* Sr3Nb2O7 (I4/mmm), wavelength: 633, thickness: 10: r²SCAN+rVV10 minimum plasma energy over polarizations 0.77 eV, width of the transparency window above the lowest plasmon 2.47 eV, power reflection coefficient at 633 nm 34 %, LSPR quality factor −ε′/ε″ (λ = 633 nm) 0.32, lightness index L* 34, a* value 43
* Heusler InPd$_{2}$Y, wavelength: 633, thickness: 10: PBEsol minimum plasma energy over polarizations 5.78 eV, E$_{p}$,mid/E$_{p}$,max of the three principal plasma energies 1, power reflection coefficient at 633 nm 61 %, LSPR quality factor −ε′/ε″ (λ = 633 nm) 1.02, lightness index L* 70, a* value 18
* Zr$_{3}$O (P6$_{3}$22, hexagonal), wavelength: 633, thickness: 10: r²SCAN minimum plasma energy over polarizations 1.86 eV, power reflection coefficient at 633 nm 52 %, LSPR quality factor −ε′/ε″ (λ = 633 nm) 0.00, lightness index L* 78, a* value -3, yellowness (b*) 0.00
* SnLiSb (F-43m, cubic), wavelength: 250, thickness: 10: r²SCAN minimum plasma energy over polarizations 2.91 eV, energy E$_{pl}$ of the lowest-lying plasmon 4.69 eV, width of the transparency window above the lowest plasmon 0.00 eV, power reflection coefficient at 250 nm 22 %, LSPR quality factor −ε′/ε″ (λ = 250 nm) 0.00, lightness index L* 95
* AlMgGe (P4/nmm, tetragonal), wavelength: 250, thickness: 10: PBEsol minimum plasma energy over polarizations 5.33 eV, E$_{p}$,mid/E$_{p}$,max of the three principal plasma energies 1, power reflection coefficient at 250 nm 81 %, LSPR quality factor −ε′/ε″ (λ = 250 nm) 2.60, lightness index L* 82, a* value -5
* NaSn2 (P6/mmm): r²SCAN minimum plasma energy over polarizations 3.98 eV, solar absorption efficiency of a flat surface 27 %, LSPR quality factor −ε′/ε″ (λ = 555 nm) 0.61, power reflection coefficient at 555 nm 76 %, T$_{vis}$ (daylight, 10 nm thick film) 16 %, difference in reflectivity between polarization directions at a wavelength of 555 nm 26 points
* MoTlO$_{3}$ (Pm-3m, cubic): r²SCAN minimum plasma energy over polarizations 4.88 eV, solar absorption efficiency of a flat surface 56 %, T$_{vis}$ (daylight, 200 nm thick film) 0.0 %
* YKI$_{3}$ (P6$_{3}$22, hexagonal): r²SCAN+rVV10 minimum plasma energy over polarizations 0.62 eV, solar absorption efficiency of a flat surface 80 %
* BiPbSr (P6$_{3}$/mmc, hexagonal): r²SCAN minimum plasma energy over polarizations 3.96 eV, solar absorption efficiency of a flat surface 33 %, LSPR quality factor −ε′/ε″ (λ = 300 nm) 0.20, power reflection coefficient at 300 nm 38 %, T$_{vis}$ (daylight, 10 nm thick film) 32 %, difference in reflectivity between polarization directions at a wavelength of 300 nm 30 points
* Ba$_{2}$TlTeO$_{6}$ (I4/m, tetragonal): r²SCAN minimum plasma energy over polarizations 2.80 eV, solar absorption efficiency of a flat surface 73 %, T$_{vis}$ (daylight, 200 nm thick film) 7 %
* TlPbTe2Cl2 (P4mm): r²SCAN+rVV10 minimum plasma energy over polarizations 0.08 eV, solar absorption efficiency of a flat surface 44 %, LSPR quality factor −ε′/ε″ (λ = 1550 nm) 3.65, power reflection coefficient at 1550 nm 70 %, difference in reflectivity between polarization directions at a wavelength of 1550 nm 72 points
* HfTiCH2 (P3m1), wavelength: 633, thickness: 10: r²SCAN minimum plasma energy over polarizations 3.94 eV, power reflection coefficient at 633 nm 52 %, LSPR quality factor −ε′/ε″ (λ = 633 nm) 0.07, lightness index L* 75, a* value 1, yellowness (b*) 9
* Rh$_{2}$CsP$_{2}$ (I4/mmm, tetragonal), wavelength: 633, thickness: 10: r²SCAN+rVV10 minimum plasma energy over polarizations 1.24 eV, power reflection coefficient at 633 nm 30 %, LSPR quality factor −ε′/ε″ (λ = 633 nm) 0.00, lightness index L* 65, a* value -2, yellowness (b*) -9
* Ti$_{5}$Hf$_{2}$ScN$_{8}$ (I4/mmm, tetragonal), wavelength: 633, thickness: 10: PBEsol minimum plasma energy over polarizations 6.37 eV, E$_{p}$,mid/E$_{p}$,max of the three principal plasma energies 1, width of the transparency window above the lowest plasmon 0.00 eV, power reflection coefficient at 633 nm 80 %, LSPR quality factor −ε′/ε″ (λ = 633 nm) 2.79, lightness index L* 80
* BaTaO3 (Pm-3m): r²SCAN minimum plasma energy over polarizations 4.84 eV, solar absorption efficiency of a flat surface 39 %, LSPR quality factor −ε′/ε″ (λ = 633 nm) 1.67, power reflection coefficient at 633 nm 58 %, T$_{vis}$ (daylight, 10 nm thick film) 85 %, difference in reflectivity between polarization directions at a wavelength of 633 nm 0 points
* ThSiS (I4/mmm, tetragonal), wavelength: 633, thickness: 10: r²SCAN+rVV10 minimum plasma energy over polarizations 1.05 eV, power reflection coefficient at 633 nm 37 %, LSPR quality factor −ε′/ε″ (λ = 633 nm) 0.00, lightness index L* 68, a* value -1, yellowness (b*) 0.00